Crystal  Space group  Case  Method  Remark  Result
MgHf2C  R-3m  N substituting for C, 1 in 13  LDA  -  density of states within about 0.4 eV of the Fermi level 0.483 states/eV per atom
NbW3Se5Te3  P3m1  +3% uniaxial strain along [0001], other dimensions held  rVV10  -  density of states within about 0.4 eV of the Fermi level 0.295 states/eV per atom; energy relative to the unstrained cell 3.116 meV/atom; uniaxial stress, positive in tension 1.269 GPa
Y21Se12Cl2  No. 1  near pair  HISS  -  density of states within about 0.4 eV of the Fermi level 0.553 states/eV per atom
GaCu2Mg  No. 12  -  PBEsol  -  density of states within about 0.4 eV of the Fermi level 0.270 states/eV per atom
Cr3Si-type SnMo3  -  -  LDA  -  density of states within about 0.4 eV of the Fermi level 0.589 states/eV per atom
Zr2ScP  No. 63  Sb_P defect, site fraction 1/6  HSE06  -  density of states within about 0.4 eV of the Fermi level 0.581 states/eV per atom
Zr5P2Se4  No. 12  neutral P_i defect, periodic cell with 33 atoms  r2SCAN+D3(BJ)  doubtful  density of states within about 0.4 eV of the Fermi level 0.334 states/eV per atom
GaBaGe  No. 187  -  PBEsol  -  density of states within about 0.4 eV of the Fermi level 0.510 states/eV per atom
Pt2CoFe9  No. 12  -  WC  -  density of states within about 0.4 eV of the Fermi level 0.768 states/eV per atom; spin polarisation near the Fermi level -51.12 %; largest spin moment on one atom 2.741 μB
AlCo2Si2  No. 164  -  LDA  -  density of states within about 0.4 eV of the Fermi level 0.329 states/eV per atom
ZnIn5Te8  C2  neutral Zn interstitial, 28-atom cell  BEEF-vdW  doubtful: a reported test of magnetic order or of stability may not show what is said of it  density of states within about 0.4 eV of the Fermi level 0.146 states/eV per atom
NiTi5Sb3  No. 193  Zr_Ti defect (8-fold site), site fraction 1/20  r²SCAN  -  density of states within about 0.4 eV of the Fermi level 0.723 states/eV per atom
InCuGe2O6  No. 146  -  AM05  -  density of states within about 0.4 eV of the Fermi level 0.673 states/eV per atom
YPdBC  P4/nmm  -  LDA  -  density of states within about 0.4 eV of the Fermi level 0.222 states/eV per atom
Mo3Ta4  No. 160  Nb_Mo defect (next to 1 Mo and 7 Ta), site fraction 1/12  HSE06  -  density of states within about 0.4 eV of the Fermi level 0.757 states/eV per atom
ordered Hf0.25Ti0.75N  No. 12  -  PBEsol  -  density of states within about 0.4 eV of the Fermi level 0.401 states/eV per atom
ZrCoSi  Pnma  -1.5% biaxial strain in the (100) plane  HSE06  -  density of states within about 0.4 eV of the Fermi level 0.452 states/eV per atom; energy relative to the unstrained cell 7.797 meV/atom; mean in-plane stress, positive in tension -5.889 GPa
MgCa4  No. 87  neutral V_Mg defect, periodic cell with 25 atoms  r²SCAN  -  density of states within about 0.4 eV of the Fermi level 1.077 states/eV per atom
Al4Ni2CoIr  No. 107  neutral V_Al defect (site 1 of 2), periodic cell with 32 atoms  LDA  -  density of states within about 0.4 eV of the Fermi level 0.490 states/eV per atom
NiCo2RuSi8  No. 123  -  HSE06  doubtful  density of states within about 0.4 eV of the Fermi level 0.240 states/eV per atom
Ta3HfC2  No. 164  Y_Hf defect, site fraction 1/6  WC  -  density of states within about 0.4 eV of the Fermi level 0.562 states/eV per atom
VTi5  No. 189  -  PBEsol  -  density of states within about 0.4 eV of the Fermi level 1.448 states/eV per atom
PtFe2Ta  No. 123  -  r2SCAN+SOC  -  density of states within about 0.4 eV of the Fermi level 0.532 states/eV per atom; largest spin moment on one atom 1.993 μB; largest orbital moment on one atom, in size 0.045 μB
ZnCu2Au  No. 123  -  r2SCAN+SOC  -  density of states within about 0.4 eV of the Fermi level 0.297 states/eV per atom
Si2CGe  No. 35  neutral V_C defect (site 2 of 2), periodic cell with 32 atoms  optB88-vdW  -  density of states within about 0.4 eV of the Fermi level 0.107 states/eV per atom
GaAu2Nb  No. 65  -  HSE06  -  density of states within about 0.4 eV of the Fermi level 0.405 states/eV per atom
TiHf5S6  No. 189  biaxially strained by +1% in the (0001) plane  r²SCAN  -  density of states within about 0.4 eV of the Fermi level 0.130 states/eV per atom; energy relative to the unstrained cell 2.902 meV/atom; mean in-plane stress, positive in tension 2.738 GPa
Al6CuAg  No. 225  -  HSE12  doubtful  density of states within about 0.4 eV of the Fermi level 0.333 states/eV per atom
CuNi4Y2P3  No. 115  -  r2SCAN+rVV10  -  density of states within about 0.4 eV of the Fermi level 0.512 states/eV per atom
CoTaSi  No. 62  neutral V_Ta defect, periodic cell with 24 atoms  optB88-vdW  -  density of states within about 0.4 eV of the Fermi level 0.641 states/eV per atom
D022 Ni3Mo  No. 139  neutral Mo_Ni defect (site 1 of 2), periodic cell with 36 atoms  r2SCAN+rVV10  -  density of states within about 0.4 eV of the Fermi level 0.771 states/eV per atom
Zr5Sn3N  P63/mcm  neutral Zr interstitial, 36-atom cell  r2SCAN+SOC  -  density of states within about 0.4 eV of the Fermi level 0.492 states/eV per atom